Simulation summary

Crystal, Space group, Case, Method, Cubic forces at classical thermal displacements percent of harmonic, Four phonon percent of heat carrying phonons scattering, Tunnelling percent of conductivity
MgCuAs, "P4/nmm, #129", calculated at 300 K, r²SCAN, 24, 20, 12